DFT results

Q: What does r2SCAN give for a (102)-oriented O2SbY2 surface (space group I4/mmm)?
A: The specific surface energy is 0.8 J/m2.